Simulation summary

When monoclinic B₂O₅Sr₂ in No. 14 is calculated with HSE06, the theoretical least direct gap is 6.09 eV and the theoretical band gap with spin-orbit coupling is 6.09 eV.

We ran HSE06 on YCuSe2 in P2/m and found that its theoretical least direct gap is 1.98 eV and its theoretical band gap with spin-orbit coupling is 1.55 eV.

When trigonal GaSe₄SiTm₂ in No. 164 is calculated with r²SCAN (remark: 4f levels left out), the theoretical least direct gap is 1.16 eV and the theoretical band gap with spin-orbit coupling is 0.92 eV.

We ran HSE06 on tetragonal CaNO₂Pa in No. 140 and found that its theoretical least direct gap is 3.56 eV, its theoretical band gap with spin-orbit coupling is 3.18 eV and its theoretical least direct gap with spin-orbit coupling is 3.36 eV.

We ran HSE06 on RaFeCl4 in I4122 and found that its theoretical least direct gap is 3.72 eV and its theoretical band gap with spin-orbit coupling is 3.64 eV.

When monoclinic KLiO₅Si₂ in No. 4 is calculated with HSE06, the theoretical least direct gap is 6.72 eV.

We ran HSE06 on monoclinic S₈Tl₂U₃ in No. 12 and found that its theoretical least direct gap is 0.33 eV.

When Al7Sb5Te3 in R3m is calculated with HSE06, the theoretical least direct gap is 1.61 eV.